With DFT-LDA, we obtain for LaAuSi2 (space group R-3m, No. 166) (on the lattice of LaRhSi2) a density of states within about 0.2 eV of the Fermi level of 0.179 states/eV per atom and a mean Fermi velocity of 4.920 10⁵ m/s.
Calculations on TaFeGa5 (space group P4/mmm) (-2.25% biaxial strain in the (001) plane) with DFT-LDA (remark: doubtful: the k-mesh, or the interpolation on it, may be too coarse) yield a density of states within about 0.2 eV of the Fermi level of 0.432 states/eV per atom.
With GGA-PBEsol, we obtain for Ag5In4 (space group I4/mmm) a density of states within about 0.2 eV of the Fermi level of 0.344 states/eV per atom.
With HSE06 hybrid DFT, we obtain for InAlZn2 (space group P4/mmm, No. 123) a density of states within about 0.2 eV of the Fermi level of 0.302 states/eV per atom.